Simulation summary

crystal	space group	case	measured	functional	remark	conduction-band effective mass [m_0]
Mg2GeSnO6	R3	-	-	mBJ	-	0.42
CaCS$_3$	R$\bar{3}$c, rhombohedral	-	-	DFT-PBE	-	0.88
magnesium oxide	-	under 4.5 GPa	-	DFT-PBEsol	-	0.35
LiBGeSe4	I-4	-	-	WC	-	0.65
cotunnite-type strontium hydride	Pnma, orthorhombic	-3.6% biaxial (001) strain at constant perpendicular cell length	-	DFT-PBE	-	0.58
Mg4Te3Se	Cm	-	-	DFT (LDA)	-	0.20
cotunnite-type PbBr2	Pnma	-	-	r²SCAN+rVV10	-	0.79
rubidium telluride	Fm$\bar{3}$m, cubic	constrained to the Rb$_2$Se lattice	-	DFT-PBE	-	0.30
rocksalt lead selenide	-	+2.25% biaxial (001) strain at constant perpendicular cell length	unstrained PbSe (NaCl type, Fm-3m): electron mass 0.3 m_e (300 K, density-of-states)	DFT-r2SCAN	-	0.16
calcium carbide	I4/mmm, tetragonal	under 5 GPa	-	DFT-PBE	-	0.43
MgPb$_2$S$_2$Se	I4/mmm, tetragonal	-	-	DFT-r2SCAN	-	0.28
NaLiCl2	P4/mmm	-	-	DFT-PBE	-	0.43
hexagonal lanthanum oxysulfide	-	+2.4% biaxial strain parallel to (0001)	-	PBE+D3(BJ)	-	1.03
rocksalt strontium selenide	-	uniaxially strained by +1.5% along [001], zero transverse strain	-	DFT-PBEsol	doubtful	0.38
InGaAlP$_3$	P3m1, trigonal	-	-	DFT-PBE	-	0.13
sodium iodide	Fm$\bar{3}$m, cubic	-	-	MS2	-	0.29